## GaBr$_{2}$I (C2/m)
PET-OMat-S+D3(BJ) (machine-learned potential) results
K$_{0}$: 7 GPa